Calculated properties

r2SCAN gives MnPt₅Sb in No. 123 a total magnetic moment of 4.68 μB per formula unit.
r2SCAN predicts that YTaN2 in Pnma has a total magnetic moment of 0.00 μB per formula unit.
r2SCAN gives Sc₄PdPt in No. 26 a total magnetic moment of 0.00 μB per formula unit.
r2SCAN predicts that Mn₃C in No. 62 has a total magnetic moment of 2.7 μB per formula unit.
r2SCAN gives Sr₂VN₃ in No. 15 a total magnetic moment of 0.00 μB per formula unit.
r²SCAN+U predicts that Mn₁₉O₂₀ in No. 23 has a total magnetic moment of 3.00 μB per formula unit.
r²SCAN+rVV10 predicts that Sr2ZnMoO6 in P21/c has a total magnetic moment of 0.00 μB per formula unit.
r2SCAN gives HfTi5N5 in Cm a total magnetic moment of 0.00 μB per formula unit.
r2SCAN gives Ba₂GdO₄ in No. 139 a total magnetic moment of 6.00 μB per formula unit.
r²SCAN+rVV10 gives PaIrSn in No. 216 a total magnetic moment of 0.00 μB per formula unit.
rMGGAC gives InMnVCl₆ in No. 149 (remark: another spin order may be lower) a total magnetic moment of 7.00 μB per formula unit.
r2SCAN predicts that Fe₂Zn in No. 139 has a total magnetic moment of 5.14 μB per formula unit.